{"compound": "MnSnV6", "space_group": "Pm-3", "system": "double counting: fixed, bands: r2scan, kelvin: 600", "method": "r2SCAN+DMFT at 600 K with a fixed double counting, paramagnetic", "paramagnet's gap by DMFT [eV]": 0.0, "mass enhancement by DMFT": 1.27, "lasting local moment by DMFT [μB]": 0.27, "instantaneous local moment by DMFT [μB]": 2.08}
{"compound": "P2YbZn2", "space_group": "P-3m1", "method": "DFT-r2SCAN", "shear modulus [GPa]": 49.4, "Young's modulus [GPa]": 122, "Poisson ratio": 0.24, "density [g/cm³]": 6.59, "hydrostatic bulk modulus [GPa]": 78.1, "universal anisotropy index": 0.14}
{"compound": "Zr2RhPt", "space_group": "Amm2", "method": "DFT-r2SCAN", "shear modulus [GPa]": 43.1, "Young's modulus [GPa]": 119, "Poisson ratio": 0.38, "density [g/cm³]": 10.7, "hydrostatic bulk modulus [GPa]": 169, "universal anisotropy index": 0.97}
{"compound": "C14H11ClO2", "space_group": "P-1", "method": "r2SCAN+rVV10", "distance to the next valence band [eV]": 0.01}